DFT results

Within DFT-r2SCAN, monoclinic BaTmFe<sub>4</sub>O<sub>7</sub> (P2<sub>1</sub>, monoclinic) is found to have a Weiss temperature neglecting the 4f magnetic moments of -338 K.
Within r2SCAN+U, triclinic Dy<sub>2</sub>CuGe<sub>4</sub>O<sub>12</sub> (P-1, triclinic) is found to have a Weiss temperature neglecting the 4f magnetic moments of -0.78 K.